Calculations on YNbB4 [Pmmm] with PBEsol yield a cell volume (Z = 1) of 61.31 Å³. With PBEsol, we obtain for YB [Cmcm, orthorhombic] a unit cell volume (Z = 4) of 142.1 Å³. With PBEsol, we obtain for AgPdCaLiSb2 [R3m, rhombohedral] a unit cell volume (hexagonal axes, 18 atoms) of 403.9 Å³. With r2SCAN, we obtain for PdSrAs [P6_3/mmc, hexagonal] a cell volume (Z = 2) of 142.3 Å³.